At the r²SCAN level, InSc₃O [Pm3̄m, no. 221] shows a bulk modulus of 106 GPa.

At the HSE level, TiZr₃Ca₄O₁₂ [P4/mmm, no. 123] (at 2 GPa) shows a calculated Eg^dir of 3.599 eV.

According to HSE, C on N's site next to N on O's site in Si2N2O [Cmc21] has a total magnetization for charge state q = +2 of 0 μB, a total magnetization for charge state q = +1 of 1 μB, a total magnetization for charge state q = 0 of 0 μB, a total magnetization for charge state q = -1 of 1 μB and a total magnetization for charge state q = -2 of 0 μB.

At the r²SCAN level, Zn₇La [Immm, no. 71] shows a wavelength of the dip in R(λ) of 400 nm and a reflectivity at the dip wavelength of 52 %.